DFT results

| Formula | Space group | Functional | Result |
|---|---|---|---|
| Zr3N4 | Fd-3m | PBE0 | unit cell volume (Z = 8) 754.8 Å³ |
| WC-type zirconium monotelluride | - | TM | unit cell volume (Z = 1) 46.95 Å³ |
| CuSnF6 | #2 | PBE | unit cell volume 117.5 Å³; number of formula units Z 1; volume per atom 14.69 Å³ |
| Y7Ga3N2 | #65 | r2SCAN | unit cell volume (24 atoms) 524.9 Å³ |